Computed values

| formula | symmetry | case | theory | result |
|---|---|---|---|---|
| tetragonal Sr2ZrO2Se2 | I4/mmm, tetragonal | - | CAM-B3LYP | strong-absorption edge at α = 10 × 10⁴ cm⁻¹ 5.745 eV; reflectivity at 589 nm 12.05 %; refractive index at 589 nm 2.063; imaginary refractive index (589 nm) 0.000; refractive index at 193 nm 2.708; imaginary refractive index (193 nm) 0.392 |
| Rb3Cs3Cd6AsP5 | P31m | - | GGA-PBEsol | V/N 30.8 Å³/atom |
| triclinic NaPH | P1, triclinic | - | r²SCAN | electron mass 19° off the [01−1] direction 0.39 m0; electron mass 19° off the [10−1] direction 0.52 m0; electron mass 7° off the [111] direction 0.56 m0 |
| orthorhombic BaVS3 (barium vanadium trisulfide) | Pnma, orthorhombic | - | r²SCAN | formation energy per atom -1.67 eV atom⁻¹ |
| trigonal HfSn3S3Se5 | P3m1, trigonal | - | rVV10 | lowest q = 0 optical phonon frequency ν_opt (minus sign if imaginary) 14.69 cm-1 |
| Ag2MgSnS4 | P-42m | Li on Mg's site, in the growth that favours it most | r2SCAN with HSE06 band edges | defect formation energy at the valence band maximum (q = 0) 0.98 eV; defect formation energy at the valence band maximum (q = -1) 1.03 eV |
| orthorhombic Ca3PdAs2 | Pnma, orthorhombic | - | HSE | theoretical E_g 0.68 eV |
| cubic Fr2YAgI6 | Fm-3m, cubic | - | HSE | theoretical E_g 3.66 eV |